Computed values

Formula	Space group	Functional	Result
Nb2BN	Cmcm	PBEsol	coherence length without defects 311 nm; product of λ and the phonons' mean square energy 670 meV²; spread of the superconducting gap over the Fermi surface 272 %; London penetration depth without defects 49 nm; logarithmic mean energy of the phonons that couple 25.8 meV
BaPtBiAs	Cmcm	PBEsol	coherence length without defects 545 nm; product of λ and the phonons' mean square energy 63 meV²; spread of the superconducting gap over the Fermi surface 74 %; London penetration depth without defects 63 nm; logarithmic mean energy of the phonons that couple 8.5 meV
BaPtCdIn2	I4mm	PBEsol	coherence length without defects 330 nm; product of λ and the phonons' mean square energy 52 meV²; spread of the superconducting gap over the Fermi surface 20 %; London penetration depth without defects 52 nm; logarithmic mean energy of the phonons that couple 6.7 meV
LaCu2	P6/mmm	PBEsol	coherence length without defects 2651 nm; product of λ and the phonons' mean square energy 56 meV²; London penetration depth without defects 45 nm; logarithmic mean energy of the phonons that couple 9.4 meV
Mg2Tl	P-62m	PBEsol	coherence length without defects 1236 nm; product of λ and the phonons' mean square energy 97 meV²; London penetration depth without defects 43 nm; logarithmic mean energy of the phonons that couple 8.2 meV